DFT results

| Crystal | Space group | Method | Conventional cell volume (Z = 2) [Å³] |
|---|---|---|---|
| Zr2TiGeO8 | C222 | PET-OMAD-S (machine-learned potential) | 301.1 |